Calculated properties

(001) GdY15O24 surface [C2, monoclinic], YO2-terminated, with O, 2 Y, O, YO2, YO3 and 2 Y beneath, from the bulk band edges by hybrid DFT (HSE06) → surface electron affinity 0.35 eV